{"formula": "calcium boride", "sg": "Pm3̄m, No. 221", "xc": "BEEF-vdW", "unit-cell volume [Å³]": 71.54, "number of atoms in the cell": 7}